Computed values

tetragonal Ca<sub>2</sub>PdGa<sub>3</sub>Al<sub>4</sub> [P-4m2, No. 115] by DFT-r2SCAN -> electric field gradient V<sub>zz</sub> at Ca -0.90 ×10²¹ V/m², EFG asymmetry parameter η at the Ca site 0.49, magnitude of the Ca quadrupole coupling constant 0.890 MHz, highest Ca NQR frequency 0.186 MHz, electric field gradient V<sub>zz</sub> at Pd -4.49 ×10²¹ V/m², EFG asymmetry parameter η at the Pd site 0.00
MgMn2AsO4 [C2/c] by r2SCAN+U -> electric field gradient V<sub>zz</sub> at Mg 3.44 ×10²¹ V/m², EFG asymmetry parameter η at the Mg site 0.30, magnitude of the Mg quadrupole coupling constant 16.6 MHz, highest Mg NQR frequency 4.88 MHz, electric field gradient V<sub>zz</sub> at As -33.4 ×10²¹ V/m², EFG asymmetry parameter η at the As site 0.08
rhombohedral SrAg<sub>3</sub>S<sub>3</sub> [R-3, No. 148] by DFT-r2SCAN -> electric field gradient V<sub>zz</sub> at Ag 3.02 ×10²¹ V/m², EFG asymmetry parameter η at the Ag site 0.59, electric field gradient V<sub>zz</sub> at Sr -0.40 ×10²¹ V/m², EFG asymmetry parameter η at the Sr site 0.00, magnitude of the Sr quadrupole coupling constant 2.92 MHz, highest Sr NQR frequency 0.487 MHz
orthorhombic AuSeBr [Pnma, No. 62] by r2SCAN+rVV10 -> electric field gradient V<sub>zz</sub> at Se 6.40 ×10²¹ V/m², EFG asymmetry parameter η at the Se site 0.32, electric field gradient V<sub>zz</sub> at Br 48.3 ×10²¹ V/m², EFG asymmetry parameter η at the Br site 0.01, magnitude of the Br quadrupole coupling constant 360 MHz, highest Br NQR frequency 180 MHz
tetragonal ordered Hf<sub>0.2</sub>Zr<sub>0.8</sub>Fe [P4/mmm, No. 123] by DFT-r2SCAN -> electric field gradient V<sub>zz</sub> at Hf 5.14 ×10²¹ V/m², EFG asymmetry parameter η at the Hf site 0.00, magnitude of the Hf quadrupole coupling constant 419 MHz, highest Hf NQR frequency 89.7 MHz
orthorhombic NpSiH [Cmcm, No. 63] by DFT-r2SCAN -> electric field gradient V<sub>zz</sub> at Si -2.67 ×10²¹ V/m², EFG asymmetry parameter η at the Si site 0.71, electric field gradient V<sub>zz</sub> at H -0.17 ×10²¹ V/m², EFG asymmetry parameter η at the H site 0.02, magnitude of the H quadrupole coupling constant 0.012 MHz, highest H NQR frequency 0.009 MHz
monoclinic C<sub>6</sub>H<sub>4</sub>AgNO<sub>2</sub> [P2<sub>1</sub>/c, No. 14] by r2SCAN+rVV10 -> electric field gradient V<sub>zz</sub> at Ag -21.5 ×10²¹ V/m², EFG asymmetry parameter η at the Ag site 0.35, electric field gradient V<sub>zz</sub> at N -6.05 ×10²¹ V/m², EFG asymmetry parameter η at the N site 0.21, magnitude of the N quadrupole coupling constant 2.99 MHz, highest N NQR frequency 2.40 MHz
Rb3ThBr7 [Cm] by r2SCAN+rVV10 -> electric field gradient V<sub>zz</sub> at Th -7.37 ×10²¹ V/m², EFG asymmetry parameter η at the Th site 0.40, magnitude of the Th quadrupole coupling constant 554 MHz, highest Th NQR frequency 161 MHz